1. monoclinic CoIr₆B₃ [P2₁/m, No. 11]: DFT (r2SCAN) energy above hull 24 meV/atom, cohesive energy 6.76 eV/atom, states at Fermi level 0.42 per eV per atom, unenhanced Sommerfeld coefficient 9.9 mJ/(mol K²), density 17.19 g/cm³, formation energy with spin-orbit coupling -0.142 eV/atom
2. rhombohedral Sc₈As₃NS₃ [R-3m, No. 166]: DFT (r2SCAN) energy above hull 104 meV/atom, cohesive energy 5.33 eV/atom, states at Fermi level 0.56 per eV per atom, unenhanced Sommerfeld coefficient 20.0 mJ/(mol K²), density 3.99 g/cm³
3. monoclinic La₄GeSb₂Se [P2/m, No. 10]: r²SCAN+rVV10 energy above hull 19 meV/atom, cohesive energy 5.24 eV/atom, states at Fermi level 0.12 per eV per atom, unenhanced Sommerfeld coefficient 2.32 mJ/(mol K²), density 6.14 g/cm³, formation energy with spin-orbit coupling -1.588 eV/atom
4. hexagonal Hf₃Fe₂Zn₃ [P-62m, No. 189]: DFT (r2SCAN) energy above hull 142 meV/atom, cohesive energy 4.23 eV/atom, states at Fermi level 0.54 per eV per atom, unenhanced Sommerfeld coefficient 10.24 mJ/(mol K²), density 10.58 g/cm³, formation energy with spin-orbit coupling -0.126 eV/atom
5. monoclinic Ca₂NiNbO₆ [P2₁/m, No. 11]: r²SCAN+U energy above hull 44 meV/atom, states at Fermi level 0.17 per eV per atom, unenhanced Sommerfeld coefficient 4.0 mJ/(mol K²), density 4.76 g/cm³
6. orthorhombic Sr₂YGeSe₅ [Cmc2₁, No. 36]: r²SCAN+rVV10 energy above hull 44 meV/atom, cohesive energy 4.60 eV/atom, states at Fermi level 0.04 per eV per atom, unenhanced Sommerfeld coefficient 0.99 mJ/(mol K²), density 4.97 g/cm³
7. Zr6As2S [C2/m]: DFT (r2SCAN) energy above hull 41 meV/atom, cohesive energy 5.85 eV/atom, states at Fermi level 0.71 per eV per atom, unenhanced Sommerfeld coefficient 15.12 mJ/(mol K²), density 6.70 g/cm³
8. cubic HfNbRu₂ [Fm-3m, No. 225]: DFT (r2SCAN) energy above hull 62 meV/atom, cohesive energy 6.87 eV/atom, states at Fermi level 0.78 per eV per atom, unenhanced Sommerfeld coefficient 7.36 mJ/(mol K²), density 12.07 g/cm³, formation energy with spin-orbit coupling -0.531 eV/atom
9. tetragonal Sr₄PtAg [P4/mmm, No. 123]: DFT (r2SCAN) energy above hull 76 meV/atom, cohesive energy 3.02 eV/atom, states at Fermi level 0.58 per eV per atom, unenhanced Sommerfeld coefficient 8.16 mJ/(mol K²), density 4.99 g/cm³, formation energy with spin-orbit coupling -0.383 eV/atom
10. Na2LiPt2O6 [C2/m]: DFT (r2SCAN) energy above hull 26 meV/atom, cohesive energy 4.14 eV/atom, states at Fermi level 0.53 per eV per atom, unenhanced Sommerfeld coefficient 13.8 mJ/(mol K²), density 6.96 g/cm³, formation energy with spin-orbit coupling -1.241 eV/atom
11. cubic Er₄Ir₇Ge₆ [Im-3m, No. 229]: DFT (r2SCAN) (remark: 4f levels left out) energy above hull 0.0 meV/atom, states at Fermi level 0.29 per eV per atom, unenhanced Sommerfeld coefficient 11.7 mJ/(mol K²), density 14.19 g/cm³, formation energy with spin-orbit coupling -0.970 eV/atom
12. orthorhombic Ti₃AuC [Cmcm, No. 63]: DFT (r2SCAN) energy above hull 29 meV/atom, cohesive energy 5.71 eV/atom, states at Fermi level 0.64 per eV per atom, unenhanced Sommerfeld coefficient 7.55 mJ/(mol K²), density 8.04 g/cm³, formation energy with spin-orbit coupling -0.716 eV/atom
13. orthorhombic RuSbTe [Pmn2₁, No. 31]: DFT (r2SCAN) energy above hull 92 meV/atom, cohesive energy 3.99 eV/atom, states at Fermi level 0.48 per eV per atom, unenhanced Sommerfeld coefficient 3.36 mJ/(mol K²), density 8.58 g/cm³, formation energy with spin-orbit coupling -0.281 eV/atom; vs experiment: RuSbTe (arsenopyrite type, P21/c): density 8.87 g/cm³ (298 K, X-ray density)
14. monoclinic Ba₄IrAuI₂ [P2/m, No. 10]: r²SCAN+rVV10 energy above hull 21 meV/atom, cohesive energy 3.97 eV/atom, states at Fermi level 0.69 per eV per atom, unenhanced Sommerfeld coefficient 12.96 mJ/(mol K²), density 6.41 g/cm³, formation energy with spin-orbit coupling -1.045 eV/atom
15. cubic Mg₂PdPt [Fm-3m, No. 225]: DFT (r2SCAN) energy above hull 6 meV/atom, cohesive energy 4.12 eV/atom, states at Fermi level 0.33 per eV per atom, unenhanced Sommerfeld coefficient 3.12 mJ/(mol K²), density 9.35 g/cm³, formation energy with spin-orbit coupling -0.799 eV/atom
16. tetragonal HfNi₆Al [P4/mmm, No. 123]: DFT (r2SCAN) energy above hull 7 meV/atom, cohesive energy 5.19 eV/atom, states at Fermi level 0.52 per eV per atom, unenhanced Sommerfeld coefficient 9.84 mJ/(mol K²), density 9.85 g/cm³, formation energy with spin-orbit coupling -0.458 eV/atom